Computed values

crystal; space group; functional; result
In2SbAs; I-42d; PET-MAD-S 1.6 (machine-learned potential); "unit cell volume (16 atoms) 504.0 Å³; volume per atom 31.50 Å³"
antiperovskite Ba3OSn; Pm-3m; r2SCAN+rVV10; unit-cell volume (5 atoms) 160.7 Å³